Simulation summary

HfSnS2Se2 in P-3m1 by HSE06+D3 → calculated minimum vertical band gap 2.103 eV
Sc3MgAl12 in P4/mmm by DFT-r2SCAN → Im ε_inter at ħω = 3 eV 19, Im ε_inter at ħω = 5 eV 7.6
H2SeO3 in P2_12_12_1 by r2SCAN+rVV10 → B_0 24 GPa
(1 1 0) Ag4P2S7 surface in C2/c, outermost layer S, subsurface Ag and 2 S, from the bulk band edges by DFT-r2SCAN → surface ionisation energy 6.01 eV
K3VO3S in P2_1/m, hole carriers by r2SCAN with spin–orbit coupling (remark: The holes are so heavy that they may hop rather than move in bands, which the calculation assumes) → Seebeck coefficient (1e+18 cm⁻³ doping, 300 K) 764 μV K⁻¹, Seebeck coefficient (1e+19 cm⁻³ doping, 300 K) 565 μV K⁻¹, Seebeck coefficient (1e+20 cm⁻³ doping, 300 K) 366 μV K⁻¹, Seebeck coefficient (1e+21 cm⁻³ doping, 300 K) 165 μV K⁻¹
ScFe2BC in Cmcm by DFT-r2SCAN → formation energy -0.35 eV per atom
MgGa9Al2 in P6/mmm by DFT-r2SCAN → 4s orbital population per Ga atom (occupied states) 1.2, DOS-weighted average of E − E_F over occupied Ga 4s states -5.33 eV, 4p orbital population per Ga atom (occupied states) 1.9, DOS-weighted average of E − E_F over occupied Ga 4p states -4.27 eV, 3p orbital population per Al atom (occupied states) 1.9, DOS-weighted average of E − E_F over occupied Al 3p states -4.77 eV
Ti2Zn5Sn in Pbam by DFT-r2SCAN → reflectivity for light of wavelength 450 nm 41 %, reflectivity for light of wavelength 550 nm 49 %, reflectivity for light of wavelength 633 nm 51 %, reflectivity for light of wavelength 650 nm 50 %
K3MnH5 in I4/mcm by DFT-r2SCAN → m*_DOS (electrons) 3.6 m_0, effective conduction band density of states (300 K) 1.7e+20 cm^-3, energy distance to the next-lowest conduction band with the same spin orientation 0.01 eV, hole effective mass 16 m_0, density-of-states mass m_d* for holes 26 m_0, valence-band effective DOS at room temperature 3.4e+21 cm^-3
SrCa2PbSe4 in P2/m by DFT-HSE06 → calculated smallest direct gap 2.95 eV, calculated SOC-corrected band gap 2.47 eV, calculated lowest direct energy gap with spin–orbit effects 2.54 eV
RbBeRhSe3 in Cmcm by DFT-r2SCAN → cell volume per atom 23.3 Å³/atom
SrGdAgTe3 in Cmcm by r2SCAN+rVV10 → hole eff. mass (c direction) 0.44 m_0, effective mass of holes in the a direction 0.60 m_0, hole effective mass along the b axis 1.2 m_0
ScZrRu2 in Fm-3m by DFT-r2SCAN → B_0 177 GPa
Ba8Sr6Ir in R-3 by DFT-r2SCAN → shear modulus G 5.7 GPa, Young's modulus of elasticity 14.4 GPa, Poisson ratio 0.27, density 3.40 g/cc, bulk modulus of elasticity 10.5 GPa, A^U 3.7
Cs2PuI6 in Fm-3m by r2SCAN+U → cell volume per atom 48.2 Å³/atom
Ga15MoN16 in Cm by DFT-HSE06 → calculated band gap 0.21 eV
a-GeAsTe (atomic ratio Ge:As:Te = 18:9:73) by DFT-r2SCAN (remark: a learned potential made the glass) → low-frequency dielectric constant 29.450
Ag2GeSiS4 in Pmn2_1 by DFT-r2SCAN → switching energy barrier ΔE (upper limit) 141 meV/atom, polar double-well depth (upper bound) 141 meV/atom, upper limit on the intrinsic ferroelectric switching field E_sw 37.7 MV/cm, energy difference ΔE (non-polar reference minus polar structure) 141 meV/atom
TaTe3 in Cmcm by r2SCAN+rVV10 → B_0 42 GPa
Ti4O5 in I4/m, H substitutional on O (4-fold site), substituted fraction x = 1/20 by r2SCAN+D3(BJ) → ΔE_sub 5.69 eV
Li4MnNbW2O12 in P1 by DFT-HSE06 → max abs(m) in Mn atomic spheres 3.32 μ_B
Ac2Cu2O5 in C2/m by r2SCAN+U → EFG V_zz (Cu) 4.68 ×10²¹ V/m², η of the EFG at Cu 0.57, abs(C_Q) for Cu 24.9 MHz, highest Cu NQR frequency 13.1 MHz, EFG V_zz (Ac) -25.0 ×10²¹ V/m², η of the EFG at Ac 0.32
Sc6OsO12 in R-3 by DFT-r2SCAN → energy above the convex hull 0.0 meV/atom, cohesive energy (E_coh) 6.76 eV per atom, density 5.04 g/cc, E_form (SOC) -3.272 eV per atom
HfTi2GeO8 in P2/m by DD-r2SCANH → calculated band gap 3.71 eV
(10-17) ZrTi3CrMn3Fe4 surface in R3m by DFT-r2SCAN → E_surf 2.40 J/m²
Tl2Au4S3 in Pmmn by DFT-r2SCAN → non-SOC r2SCAN band gap 1.34 eV; vs experiment: Tl2Au4S3 (phase not stated): band gap 1.63 eV (direct)
Mg6Pd5Au in Cmmm by DFT-r2SCAN → shortest Mg–Pd distance 2.73 Å, shortest Mg–Au distance 2.77 Å
HgNpO2(TeO3)2 in C2/m by r2SCAN+rVV10 → electron effective mass along the b axis 1.6 m_0
Ba2Au2HgH6 in C2/m by DFT-r2SCAN → mean Bader charge on barium atoms 1.47 e, mean Bader charge on gold atoms -0.34 e, mean Bader charge on mercury atoms -0.11 e, mean Bader charge on hydrogen atoms -0.36 e
ScMgAg3 in Cmcm by DFT-r2SCAN → abs(C_Q) for Mg 2.21 MHz, highest Mg NQR frequency 0.651 MHz
Fe3CuSb8 in P2/m by DFT-r2SCAN → formation energy 0.08 eV per atom
VPdPt in Cmcm by DFT-r2SCAN → mean V spin magnetic moment including the spin polarization it induces 1.39 μ_B